Computed values

Q: What does optB88-vdW give for Sc2Al (P6_3/mmc)?
A: The conventional cell volume is 125.9 Å³ and the number of atoms in the cell is 6.

Task: estimate the MACE-MPA-0 (machine-learned potential) result for NdCoAl4 (Pmma).
Answer: conventional cell volume (Z = 2) 212.7 Å³

Q: What does DFT (PBEsol) give for aluminium telluride (I4_1md)?
A: The conventional cell volume (20 atoms) is 691.3 Å³ and the volume per atom is 34.57 Å³.

Q: What does PET-OMat-S (machine-learned potential) give for orthorhombic iron ditelluride?
A: The conventional cell volume (6 atoms) is 127.6 Å³ and the volume per atom is 21.26 Å³.

Task: estimate the vdW-DF3-opt1 result for Ta2Au (Fmmm).
Answer: conventional cell volume 208.2 Å³ and number of formula units Z 4

Q: What does DFT (r2SCAN) give for NaBaH3 (Pm-3m)?
A: The conventional cell volume (Z = 1) is 76.70 Å³.

Task: estimate the DFT (r2SCAN) result for Zn2TeSe (P3m1).
Answer: conventional cell volume (8 atoms) 205.3 Å³ and volume per atom 25.66 Å³

Task: estimate the DFT (PBEsol) result for Zn4HfZr3O12 (R3).
Answer: conventional cell volume (hexagonal axes, 60 atoms) 693.9 Å³ and volume per atom 11.56 Å³

Task: estimate the DFT (PBEsol) result for Ti2NiSi6 (Immm).
Answer: conventional cell volume 270.2 Å³ and number of atoms in the cell 18

Task: estimate the DFT (PBEsol) result for zinc-blende magnesium selenide (F-43m).
Answer: conventional cell volume (Z = 4) 209.3 Å³ and volume per atom 26.16 Å³

Task: estimate the MACE-MPA-0 (machine-learned potential) result for Y4AgHg2Cd (R-3m).
Answer: conventional cell volume (hexagonal axes) 613.9 Å³ and number of formula units Z 3

Q: What does DFT (r2SCAN) give for K2Al4SnTe8 (P4)?
A: The conventional cell volume (Z = 1) is 487.6 Å³.

Task: estimate the DFT (r2SCAN) result for Ge5Si10C (P3m1).
Answer: conventional cell volume (Z = 1) 315.4 Å³ and volume per atom 19.71 Å³

Q: What does MEAM (force field) give for MnFe4 (Fmmm)?
A: The conventional cell volume (Z = 4) is 236.6 Å³ and the volume per atom is 11.83 Å³.

Task: estimate the MACE-MPA-0 (machine-learned potential) result for Mg3SSeTe (Imm2).
Answer: conventional cell volume (12 atoms) 336.6 Å³ and volume per atom 28.05 Å³

Task: estimate the DFT (PBEsol) result for TiWB2 (Pmc21).
Answer: conventional cell volume 80.96 Å³, number of atoms in the cell 8 and volume per atom 10.12 Å³

Q: What does DFT (r2SCAN) give for Pd3AuBi8 (R-3)?
A: The conventional cell volume (hexagonal axes) is 953.3 Å³ and the number of atoms in the cell is 36.

Task: estimate the PW91 result for GaBP2 (R3m).
Answer: conventional cell volume (hexagonal axes) 393.4 Å³ and number of atoms in the cell 24

Q: What does DFT (PBEsol) give for YZn2Ga2 (Fmmm)?
A: The conventional cell volume is 350.9 Å³ and the number of formula units Z is 4.

Q: What does PET-OMat-S+D3(BJ) (machine-learned potential) give for Sb4Se4I3Cl (Cm)?
A: The conventional cell volume is 745.2 Å³ and the number of formula units Z is 2.

Q: What does DFT (r2SCAN) give for Sn3Ge5 (P-43m)?
A: The conventional cell volume (8 atoms) is 218.1 Å³.

Q: What does BEEF-vdW give for LaTaNbRu3 (I4/mmm)?
A: The conventional cell volume is 438.6 Å³ and the number of formula units Z is 4.

Task: estimate the DFT (r2SCAN) result for LiMg3Zn (Cmcm).
Answer: conventional cell volume (20 atoms) 373.0 Å³

Q: What does MACE-MPA-0+D3(BJ) (machine-learned potential) give for carbon disulphide (R-3c) (remark: doubtful: it relaxed to a cell whose proportions differ from the given one's by over 8%)?
A: The conventional cell volume (hexagonal axes) is 1878 Å³ and the number of formula units Z is 24.